tetragonal Zr4Pt2O (zirconium platinum oxide) (I4/mmm); r²SCAN; absorption cross section per particle volume (C_abs/V) for a small sphere immersed in water, 400 to 700 nm 15 μm²/μm³; absorption cross section per particle volume (C_abs/V) for a small sphere immersed in water, 700 to 1350 nm 4.6 μm²/μm³
cubic Sc2AgAu intermetallic (Fm-3m); r²SCAN; absorption cross section per particle volume (C_abs/V) for a small sphere immersed in water, 400 to 700 nm 26 μm²/μm³; absorption cross section per particle volume (C_abs/V) for a small sphere immersed in water, 700 to 1350 nm 11 μm²/μm³
orthorhombic Ca4AuZn3 intermetallic (Pmm2); r²SCAN; absorption cross section per particle volume (C_abs/V) for a small sphere immersed in water, 400 to 700 nm 43 μm²/μm³; absorption cross section per particle volume (C_abs/V) for a small sphere immersed in water, 700 to 1350 nm 4.4 μm²/μm³
rhombohedral MgSi2 (magnesium silicide) (R-3m); r²SCAN; absorption cross section per particle volume (C_abs/V) for a small sphere immersed in water, 400 to 700 nm 6.6 μm²/μm³; absorption cross section per particle volume (C_abs/V) for a small sphere immersed in water, 700 to 1350 nm 6.9 μm²/μm³
rhombohedral ZnInP (zinc indium phosphide) (R-3m); r²SCAN; absorption cross section per particle volume (C_abs/V) for a small sphere immersed in water, 400 to 700 nm 11 μm²/μm³; absorption cross section per particle volume (C_abs/V) for a small sphere immersed in water, 700 to 1350 nm 2.6 μm²/μm³
YNi2B2C (I4/mmm); r²SCAN; absorption cross section per particle volume (C_abs/V) for a small sphere immersed in water, 400 to 700 nm 17 μm²/μm³; absorption cross section per particle volume (C_abs/V) for a small sphere immersed in water, 700 to 1350 nm 6.9 μm²/μm³
MgSb (Pnma); r2SCAN+rVV10; absorption cross section per particle volume (C_abs/V) for a small sphere immersed in water, 400 to 700 nm 11 μm²/μm³; absorption cross section per particle volume (C_abs/V) for a small sphere immersed in water, 700 to 1350 nm 2.4 μm²/μm³
tetragonal Pt3Zn intermetallic (I4/mmm); r²SCAN; absorption cross section per particle volume (C_abs/V) for a small sphere immersed in water, 400 to 700 nm 12 μm²/μm³; absorption cross section per particle volume (C_abs/V) for a small sphere immersed in water, 700 to 1350 nm 2.8 μm²/μm³